r2SCAN+rVV10 gives a-Ge0.55Zr0.28Si0.17O2 (remark: a learned potential made the glass) a density of 3.983 g/cc, a Young's modulus of 70.448 GPa, a mean coordination of the cations of 4.640, a mean nearest-neighbour bond distance of 1.862 Å and an E_form of -2.440 eV per atom.